Simulation summary

Compound	Symmetry	Functional	Bulk modulus B [GPa]
Sr4Bi2O	I4mm	r2SCAN+rVV10	40